Crystal  Space group  Functional  Result
trigonal Na$_8$Tl$_7$Ni$_8$InF$_{48}$(11$\bar{2}$0) slab  P312  r2SCAN  surface energy 1.11 J/m²
monoclinic Cs$_2$AgPuI$_6$  C2/m  HSE06  theoretical least direct gap 2.65 eV
Al3GaSnSb2Te  Cm  PBEsol  formation energy -0.10 eV per atom
rhombohedral CaZrBi$_2$  R$\bar{3}$m  r2SCAN+rVV10  shear modulus 30.6 GPa; Young's modulus 77.4 GPa; Poisson ratio 0.27; density 7.71 g/cm³; hydrostatic bulk modulus 55.3 GPa; universal anisotropy index 1.8
orthorhombic Gd$_3$BiO$_7$  Cmcm  r2SCAN and HSE06  static dielectric constant 22.6
tetragonal BaYSe$_2$F  P4/mmm  PET-MAD-S 1.6+D3(BJ) (machine-learned potential)  lowest optical phonon at the zone centre (negative if imaginary) 46.11 cm⁻¹; mean lattice thermal conductivity at 300 K 1.675 W/(m K); lattice thermal conductivity across the c axis at 300 K 1.671 W/(m K); lattice thermal conductivity along the c axis at 300 K 1.683 W/(m K); mean lattice thermal conductivity at 300 K with a single isotope of each element 1.687 W/(m K)
cubic TaMnIrAl  F$\bar{4}$3m  MACE-MPA-0 (machine-learned potential)  formation energy -0.58 eV per atom
monoclinic B$_8$O  Cm  r2SCAN  formation energy -0.57 eV per atom
monoclinic CuPtWO$_6$  Pc  r2SCAN+U  mean spins with what they induce (Cu) 1 μB
orthorhombic Mn$_3$SiO$_4$F$_2$  Pnma  r2SCAN+U  mean phonon frequency (Mn) 193 cm-1; mean phonon frequency (Si) 580 cm-1; mean phonon frequency (O) 470 cm-1; mean phonon frequency (F) 256 cm-1
monoclinic Sr$_2$Ag$_3$RuO$_6$  C2/m  HSE06  theoretical band gap 1.96 eV
tetragonal BaBe$_2$As$_2$  I4/mmm  r2SCAN shifted to the HSE06 gap  theoretical onset above band gap 0.13 eV; onset of direct absorption at 10 per μm 2.69 eV; direct absorption at 589 nm 3.8 per μm; efficiency of an ideal solar cell 0.5 μm thick by direct absorption 19.9 %